First-principles data

BaPuO8Te2 [C2/m, no. 12] by r2SCAN+rVV10 => CB effective mass m_n* within the layers 4.1 m0, density of states effective mass for electrons 7.1 m0, CB effective density of states at room temperature 4.7e+20 cm⁻³, energy separation to the next conduction band of the same spin 0.13 eV, absolute energy difference between the majority- and minority-spin conduction band edges 0.46 eV, effective mass of holes 16 m0
Nb2SbO6F [Imma, no. 74] by G0W0 with spin-orbit coupling => theoretical E_g 3.16 eV